Sc₂MnNbO₇ [Cm] by PBEsol+SOC (remark: another spin order may be lower) → magnetic moment 4.00 μB per formula unit
Zn₂Fe₇O₁₂ [C2/m] by r2SCAN+U → net moment per formula unit 4.00 μB
Al₃Si₂ [R3̄m] by DFT-r2SCAN → magnetic moment 0.00 μB/formula unit
Ti3SiO8 [P21/m] by r2SCAN+U → magnetic moment per formula unit 0.00 μB
EuAuSb [P6₃/mmc] by DFT-HSE06 → total magnetic moment per formula unit 7.0 μ_B
CoNi₂Cu₃ [Pm] by DFT-r2SCAN (remark: another spin order may be lower) → total magnetic moment per formula unit 2.81 μB
Cu₉O₂(PO₄)₄(OH)₂ [P1̄] by r2SCAN+U → magnetic moment per formula unit 0.00 μB
Ga₂Se₃ (digallium triselenide) [P3̄m1] by r2SCAN+rVV10 → net magnetic moment 0.00 μB/formula unit
CoRh2In [Fm-3m] by DFT-HSE06 → total spin moment per formula unit 2.88 μB
KBe4P3 [P4/mmm] by r2SCAN+rVV10 → total magnetic moment 0.00 μB per formula unit
NaCl-type protactinium carbide by r2SCAN+rVV10 → magnetic moment 0.00 μB per formula unit
La₂ZnO₄ [Pnma] by DFT-HSE06 → magnetic moment 0.00 μB per formula unit
Na3Ce2ZrSe6 [C2/m] by r2SCAN+rVV10 → total spin moment 0.00 μB per formula unit
Mg₄PoSe₃ [C2/m] by DFT-r2SCAN → net magnetic moment 0.00 μB per formula unit
CeCr₂Si₂C [P4/mmm] by DFT-r2SCAN → net moment 3.7 μB/formula unit
Au2HgIn [Pmmn] by r2SCAN+rVV10 → net moment 0.00 μB/formula unit
Mn₈Co₁₀NiPd [I4/mmm] by BEEF-vdW (remark: another spin order may be lower) → magnetic moment 35.17 μB/formula unit
MnIr₈ [I4/mmm] by DFT-PBEsol → magnetic moment 1.16 μB per formula unit
YSc3Mg3 [P63/m] by DFT-r2SCAN → net magnetic moment 0.00 μB per formula unit
SrIr2O6 [P-31m] by DFT (LDA) → magnetic moment 0.00 μB/formula unit
BiSiTe₃ [P3̄1m] by r2SCAN+rVV10 → total spin moment 0.00 μB/formula unit
Sc₅Hf₅Ni₉ [I4̄] by DFT-r2SCAN → magnetic moment per formula unit 0.00 μB
TlSbTe₂ (thallium antimony ditelluride) [P6₃/mmc] by DFT-r2SCAN → magnetic moment 0.00 μB per formula unit
Cr7AgO12 [Im-3] by PBE+U (remark: another spin order may be lower) → total magnetic moment per formula unit 19.0 μB